DFT results

Formula	Space group	Theory	Result
trigonal CsKSeF6	P312	PET-MAD-S 1.6+D3(BJ) (machine-learned potential)	conventional cell volume 199.3 Å³; number of formula units Z 1
tetragonal CdZn4Se5	I-4m2	DFT-PBE	cell volume (20 atoms) 495.1 Å³; volume per atom 24.75 Å³
rhombohedral antimony	R-3m	DFT (LDA)	unit cell volume (hexagonal axes) 175.9 Å³; number of atoms in the cell 6; volume per atom 29.32 Å³
tetragonal Cd2HgZnS4	P-4m2	PET-MAD-S 1.6 (machine-learned potential)	cell volume 191.9 Å³; number of atoms in the cell 8